DFT results

rhombohedral SrCaSe2(21-34) (R-3m, #166), SrCaSe2 termination above SrCaSe2, from the bulk band edges | r²SCAN+rVV10 | conduction band minimum below the vacuum level 2.34 eV
P4/mmm MnPt(101) on Pnma NdRhO3(011) | r²SCAN+rVV10 (remark: this method failed a lab check: work of separation) | interfacial work of separation 2.22 J m-2
trigonal TlRuTeO6 (P312, #149) | DFT (r2SCAN) | electron effective mass m* 2.80 m_0
cubic Ga4AsP3 (P-43m, #215), interstitial P | r²SCAN with HSE06 band edges | ZPL position for hole capture by a center of charge -1 1.03 eV | reorganization energy for hole capture by the q = -1 defect 0.28 eV | mean phonon energy ħω for hole capture at q = -1 24 meV | lower limit on the Huang–Rhys factor for hole capture by a center of charge -1 11.4 | classical barrier for nonradiative hole capture in charge state -1 0.50 eV | PL peak position for radiative hole capture by the -1 charge state 0.75 eV
triclinic Ag2PdSnF8 (P-1, #2) | DFT (r2SCAN) | 24 component of the elastic stiffness tensor in Voigt notation -0.9 GPa | 25 component of the elastic stiffness tensor in Voigt notation 0.8 GPa | 26 component of the elastic stiffness tensor in Voigt notation -8.1 GPa | 34 component of the elastic stiffness tensor in Voigt notation 0.4 GPa | 35 component of the elastic stiffness tensor in Voigt notation -1.5 GPa | 36 component of the elastic stiffness tensor in Voigt notation -6.9 GPa
CoPt4Cu2 (Cmmm) | r²SCAN + spin-orbit coupling | Co orbital moment for magnetization along the a axis 0.087 μB | Cu orbital moment for magnetization along the a axis -0.004 μB | m_orb(Cu) for M ∥ b -0.005 μB
triclinic samarium orthoborate, T/K = 600 | DFT (r2SCAN) | frequency at 50% cumulative lattice thermal conductivity for 100 nm grains 65 cm⁻¹ | frequency at 90% cumulative lattice thermal conductivity for 100 nm grains 243 cm⁻¹
monoclinic CmTiO3Cl (C2/m, #12) | hybrid DFT (HSE06) | computed smallest valence-to-conduction band separation at the same k-point 4.53 eV | computed band gap with SOC 3.97 eV